{"formula": "TlH2I", "sg": "Pmmn, orthorhombic", "xc": "r2SCAN+rVV10", "volume of the unit cell (8 atoms) [Å³]": 198.9, "volume per atom [Å³]": 24.86}
{"formula": "K2AgF3", "sg": "Immm, orthorhombic", "xc": "vdW-DF3-opt1", "unit cell volume [Å³]": 202.0, "number of atoms in the cell": 12, "volume per atom [Å³]": 16.84}
{"formula": "Sr2SiGeS6", "sg": "Fm-3m, cubic", "xc": "SevenNet-l3i5 (machine-learned potential)", "conventional cell volume [Å³]": 893.5, "number of formula units Z": 4, "volume per atom [Å³]": 22.34}
{"formula": "Co2PtNi2Al5", "sg": "P4/mmm, tetragonal", "xc": "PBEsol", "conventional cell volume [Å³]": 120.5, "number of atoms in the cell": 10}
{"formula": "Tl3SbO3", "sg": "P21/c", "xc": "r2SCAN+rVV10", "conventional cell volume (Z = 4) [Å³]": 643.7}
{"formula": "Ti2MoN3", "sg": "I4/mmm", "xc": "PBEsol", "unit cell volume [Å³]": 113.7, "number of formula units Z": 2}
{"formula": "SrPtP", "sg": "P213, cubic", "xc": "r2SCAN", "unit cell volume (12 atoms) [Å³]": 261.8, "volume per atom [Å³]": 21.82}
{"formula": "Ti3C2N", "sg": "P-3m1, trigonal", "xc": "MACE-MPA-0 (machine-learned potential)", "volume of the unit cell (Z = 1) [Å³]": 59.99, "volume per atom [Å³]": 9.998}
{"formula": "KSbSe2", "sg": "P-1", "xc": "r2SCANh", "unit cell volume (Z = 4) [Å³]": 502.2}
{"formula": "CoPtCu6", "sg": "P-6m2, hexagonal", "xc": "PBEsol", "volume of the conventional unit cell [Å³]": 94.63, "number of formula units Z": 1}
{"formula": "ScMg4In5", "sg": "P4/mmm, tetragonal", "xc": "r2SCAN", "conventional cell volume [Å³]": 225.8, "number of formula units Z": 1}
{"formula": "SnGeSb2TeSe4", "sg": "Cm, monoclinic", "xc": "PBE", "unit cell volume (Z = 2) [Å³]": 531.7, "volume per atom [Å³]": 29.54}
{"formula": "In2GaPAs2", "sg": "Imm2, orthorhombic", "xc": "PET-OMat-S (machine-learned potential)", "cell volume [Å³]": 318.4, "number of formula units Z": 2}
{"formula": "Sr2MnWO6", "sg": "I4/m", "xc": "HSE06", "remark": "not the ground state", "cell volume V (20 atoms) [Å³]": 257.8}
{"formula": "RbScO2", "sg": "P63/mmc, hexagonal", "xc": "r2SCAN", "unit cell volume (Z = 2) [Å³]": 117.0}
{"formula": "Sr3Ca3SiS8", "sg": "R-3m, rhombohedral", "xc": "r2SCAN+rVV10", "volume of the conventional unit cell (hexagonal axes) [Å³]": 1137, "number of formula units Z": 3, "volume per atom [Å³]": 25.27}
{"formula": "Tb2Rh3Sn5", "sg": "Cmc21, orthorhombic", "xc": "r2SCAN", "unit cell volume [Å³]": 840.8, "number of atoms in the cell": 40}
{"formula": "BaSrPtO3", "sg": "C2/m, monoclinic", "xc": "PBEsol", "cell volume V (24 atoms) [Å³]": 384.7, "volume per atom [Å³]": 16.03}
{"formula": "CdNiO2", "sg": "R-3m, rhombohedral", "xc": "r2SCAN+U", "volume of the unit cell (hexagonal axes, Z = 3) [Å³]": 132.1}
{"formula": "RuCu3", "sg": "I4/mmm, tetragonal", "xc": "PBEsol", "unit cell volume (8 atoms) [Å³]": 95.87, "volume per atom [Å³]": 11.98}
{"formula": "C15 TaV2", "sg": "Fd-3m, cubic", "xc": "LDA", "unit cell volume [Å³]": 342.1, "number of atoms in the cell": 24}
{"formula": "Ca2F3Cl", "sg": "R3m, rhombohedral", "xc": "SevenNet-0 (machine-learned potential)", "volume of the unit cell (hexagonal axes, 18 atoms) [Å³]": 310.8}
{"formula": "PdGeSi", "sg": "I4mm, tetragonal", "xc": "optB88-vdW", "unit cell volume [Å³]": 102.9, "number of atoms in the cell": 6, "volume per atom [Å³]": 17.16}
{"formula": "BaCo2Ga2", "sg": "I4/mmm, tetragonal", "xc": "PBEsol", "conventional cell volume (10 atoms) [Å³]": 190.9, "volume per atom [Å³]": 19.09}